Computed values

At the r2SCAN level, Ba2Cu2RhF12 (P-1) shows a B_0 of 64 GPa.
At the r2SCAN level, Zr3AuAl3 (Cmcm) shows a density of states at the Fermi level with spin-orbit coupling of 0.54 per eV per atom.